According to r2SCAN, Li₇N₂F (space group P3̄m1, no. 164) has a cell volume V (Z = 2) of 176.8 Å³ and a volume per atom of 8.840 Å³.
According to r2SCAN, CdHgPt (space group P6̄2m, no. 189) has a cell volume of 168.1 Å³ and a number of atoms in the cell of 9.
At the PET-OMat-S (machine-learned potential) level, Nb3V3IrAu (space group R3) shows a cell volume V (hexagonal axes) of 381.8 Å³ and a number of atoms in the cell of 24.
According to PET-MAD-S 1.6+D3(BJ) (machine-learned potential), AlB₃N₄ (space group Amm2, no. 38) has a unit cell volume of 111.3 Å³ and a number of atoms in the cell of 16.
According to r2SCAN, InMg₃Sr (space group Pmma, no. 51) has a unit-cell volume of 552.8 Å³ and a number of atoms in the cell of 20.
According to r2SCAN, ZnYAsO (space group P4/nmm, no. 129) has a unit-cell volume (8 atoms) of 137.8 Å³.
At the SevenNet-0 (machine-learned potential) level, ordered PtGe₀.₅Si₀.₅ (space group Pmn2₁, no. 31) shows a cell volume V of 130.6 Å³ and a number of atoms in the cell of 8.
At the PBE level, CrCo₂CGe (space group Cmcm, no. 63) shows a unit cell volume (20 atoms) of 217.2 Å³.